First-principles data

## V6Mo3Al2Zn (Immm, #71)
MACE-MPA-0 (machine-learned potential) results
unit-cell volume: 338.2 Å³
number of atoms in the cell: 24

## SrNi2GeP (P4/nmm, #129)
PBEsol results
unit-cell volume (Z = 2): 162.3 Å³

## NiPd3 (Cmcm, #63)
r2SCAN results
unit-cell volume (Z = 4): 225.8 Å³
volume per atom: 14.11 Å³

## Ag2ZnIn (Cmcm, #63)
r2SCAN+rVV10 results
unit-cell volume: 279.2 Å³
number of formula units Z: 4

## Hf4MoC2N3 (I4mm)
SevenNet-l3i5 (machine-learned potential) results
unit-cell volume: 238.8 Å³
number of formula units Z: 2
volume per atom: 11.94 Å³

## cubic perovskite PbMoO3 (Pm-3m, #221)
PET-MAD-S 1.6 (machine-learned potential) results
unit-cell volume: 63.46 Å³
number of atoms in the cell: 5

## Fe3Si (Pm-3m, #221)
r2SCAN results
unit-cell volume: 46.47 Å³
number of atoms in the cell: 4

## Rb3ClIBr (Imm2, #44)
r2SCAN results
unit-cell volume (12 atoms): 513.4 Å³
volume per atom: 42.78 Å³

## M'-YTaO4 (P2/c, #13)
SCAN results
unit-cell volume (12 atoms): 146.4 Å³

## Cs3Cr2Se4 (C2/c, #15)
r2SCAN+rVV10 results
unit-cell volume (Z = 4): 1208 Å³
volume per atom: 33.56 Å³

## LiRh3Ga2 (Cmmm, #65)
r2SCAN results
unit-cell volume: 157.2 Å³
number of atoms in the cell: 12

## ilmenite-type MnSnO3 (R-3, #148)
PBE results
unit-cell volume (hexagonal axes, Z = 6): 372.7 Å³